Calculated properties

formula, symmetry, method, result
Au3F8, P21/c, r2SCAN+rVV10, cell volume V 308.0 Å³; number of formula units Z 2
CoAgSn6, R-3, SevenNet-0 (machine-learned potential), cell volume (hexagonal axes) 601.2 Å³; number of formula units Z 3
PtPd5GeSi2, Amm2, HSE06, unit cell volume 260.4 Å³; number of atoms in the cell 18; volume per atom 14.46 Å³
InGa3P3Bi, R3m, GFN1-xTB (tight binding), unit cell volume (hexagonal axes) 629.3 Å³; number of formula units Z 3
MgZrIrIn, F-43m, PBEsol, unit cell volume 281.5 Å³; number of formula units Z 4; volume per atom 17.59 Å³
V6WPd, Pmmm, MACE-MPA-0 (machine-learned potential), unit cell volume 111.4 Å³; number of atoms in the cell 8
TaW4MoN6, P-6m2, PBEsol, cell volume V 121.7 Å³; number of formula units Z 1; volume per atom 10.14 Å³
KSrBi, P4/nmm, LAK, volume of the unit cell 283.7 Å³; number of formula units Z 2